DFT results

When VF₅ (space group P4/n) (at a pressure of 6 GPa) is calculated with HSE06+D3 (remark: doubtful: two programs disagree under rVV10), the calculated smallest direct gap is 5.386 eV. We ran DSH on LuOBr (space group Pmmn) (cell parameters taken from ScOBr) and found that its calculated smallest direct gap is 6.824 eV.